{"formula": "trigonal MnCr₂Sb₃", "sg": "P-3m1", "xc": "DFT (PBEsol)", "remark": "doubtful; another spin order may be lower", "magnetic moment per formula unit [μB]": 8.11}